DFT results

We ran r2SCAN meta-GGA on hexagonal RbAu (space group P6_3/mmc) and found that its solar-weighted absorptance of a planar surface is 56 %, its localised surface plasmon Q factor (−ε1/ε2) for 633 nm light is 3.20, its reflectivity at 633 nm is 38 %, its visible light transmission (VLT) at 10 nm film thickness is 94 %, its difference in reflectivity between polarization directions at a wavelength of 633 nm is 87 points and its ratio of the second-largest to the largest principal plasma energy is 0.30.
When cubic CaPd3B (space group Pm-3m) is calculated with r2SCAN meta-GGA, the solar-weighted absorptance of a planar surface is 44 %, the localised surface plasmon Q factor (−ε1/ε2) for 800 nm light is 0.00, the reflectivity at 800 nm is 40 %, the visible light transmission (VLT) at 10 nm film thickness is 23 % and the difference in reflectivity between polarization directions at a wavelength of 800 nm is 0 points.
When cubic MgCu2Ge (space group Fm-3m) is calculated with r2SCAN meta-GGA, the solar-weighted absorptance of a planar surface is 37 %, the localised surface plasmon Q factor (−ε1/ε2) for 633 nm light is 0.00, the reflectivity at 633 nm is 58 %, the visible light transmission (VLT) at 10 nm film thickness is 10 %, the difference in reflectivity between polarization directions at a wavelength of 633 nm is 0 points and the ratio of the second-largest to the largest principal plasma energy is 1.
We ran r2SCAN meta-GGA on orthorhombic ScNbNi6 (space group Pmm2) and found that its solar-weighted absorptance of a planar surface is 39 %, its localised surface plasmon Q factor (−ε1/ε2) for 800 nm light is 0.00, its reflectivity at 800 nm is 59 % and its visible light transmission (VLT) at 10 nm film thickness is 16 %.
When tetragonal GeP is calculated with r2SCAN meta-GGA, the solar-weighted absorptance of a planar surface is 38 %, the localised surface plasmon Q factor (−ε1/ε2) for 800 nm light is 0.20, the reflectivity at 800 nm is 58 %, the visible light transmission (VLT) at 10 nm film thickness is 29 % and the difference in reflectivity between polarization directions at a wavelength of 800 nm is 30 points.
We ran r2SCAN meta-GGA on orthorhombic BaNi2Si2 (space group Cmcm) and found that its solar-weighted absorptance of a planar surface is 51 % and its visible light transmission (VLT) at 200 nm film thickness is 0.0 %.
We ran r2SCAN meta-GGA on tetragonal SrZnSb2 (space group P4/nmm) and found that its solar-weighted absorptance of a planar surface is 52 %, its localised surface plasmon Q factor (−ε1/ε2) for 555 nm light is 0.00, its reflectivity at 555 nm is 30 %, its visible light transmission (VLT) at 10 nm film thickness is 52 %, its difference in reflectivity between polarization directions at a wavelength of 555 nm is 11 points and its ratio of the second-largest to the largest principal plasma energy is 1.
When orthorhombic LuTe3 (space group Cmcm) is calculated with r²SCAN+rVV10, the solar-weighted absorptance of a planar surface is 42 %, the localised surface plasmon Q factor (−ε1/ε2) for 633 nm light is 1.38 and the reflectivity at 633 nm is 65 %.
We ran r²SCAN+rVV10 on orthorhombic KTh2Se6 (space group Immm) and found that its solar-weighted absorptance of a planar surface is 63 %, its localised surface plasmon Q factor (−ε1/ε2) for 633 nm light is 0.00, its reflectivity at 633 nm is 34 % and its difference in reflectivity between polarization directions at a wavelength of 633 nm is 38 points.
We ran r2SCAN meta-GGA on C15 MgZn2 (space group Fd-3m) and found that its solar-weighted absorptance of a planar surface is 22 %, its localised surface plasmon Q factor (−ε1/ε2) for 250 nm light is 3.32, its reflectivity at 250 nm is 82 %, its visible light transmission (VLT) at 10 nm film thickness is 9 % and its difference in reflectivity between polarization directions at a wavelength of 250 nm is 0 points.
We ran r2SCAN meta-GGA on SrRu2Ge2 (space group I4/mmm) and found that its solar-weighted absorptance of a planar surface is 53 %, its localised surface plasmon Q factor (−ε1/ε2) for 633 nm light is 0.00, its reflectivity at 633 nm is 40 %, its visible light transmission (VLT) at 10 nm film thickness is 34 %, its difference in reflectivity between polarization directions at a wavelength of 633 nm is 16 points and its avg. imaginary dielectric constant from band-to-band transitions (800–2500 nm) is 26.9.
When tetragonal CaPt2Ge2 (space group I4/mmm) is calculated with r2SCAN meta-GGA, the solar-weighted absorptance of a planar surface is 38 %, the localised surface plasmon Q factor (−ε1/ε2) for 633 nm light is 0.59, the reflectivity at 633 nm is 54 %, the visible light transmission (VLT) at 10 nm film thickness is 48 % and the difference in reflectivity between polarization directions at a wavelength of 633 nm is 20 points.
We ran r2SCAN meta-GGA on cubic Laves phase CaPt2 and found that its solar-weighted absorptance of a planar surface is 37 %, its localised surface plasmon Q factor (−ε1/ε2) for 633 nm light is 0.39, its reflectivity at 633 nm is 59 %, its visible light transmission (VLT) at 10 nm film thickness is 28 %, its difference in reflectivity between polarization directions at a wavelength of 633 nm is 0 points and its ratio of the second-largest to the largest principal plasma energy is 1.
We ran r2SCAN meta-GGA on hexagonal Ni3GeSb (space group P-6m2) and found that its solar-weighted absorptance of a planar surface is 46 %, its localised surface plasmon Q factor (−ε1/ε2) for 532 nm light is 0.00, its reflectivity at 532 nm is 41 %, its visible light transmission (VLT) at 10 nm film thickness is 37 % and its difference in reflectivity between polarization directions at a wavelength of 532 nm is 1 points.
We ran r2SCAN meta-GGA on CuSbTe (space group Cmcm) and found that its solar-weighted absorptance of a planar surface is 42 %, its localised surface plasmon Q factor (−ε1/ε2) for 633 nm light is 0.05, its reflectivity at 633 nm is 52 % and its visible light transmission (VLT) at 10 nm film thickness is 53 %.
We ran r2SCAN meta-GGA on NiAl3Ge (space group R-3m) and found that its solar-weighted absorptance of a planar surface is 23 %, its localised surface plasmon Q factor (−ε1/ε2) for 250 nm light is 0.97, its reflectivity at 250 nm is 62 % and its visible light transmission (VLT) at 10 nm film thickness is 33 %.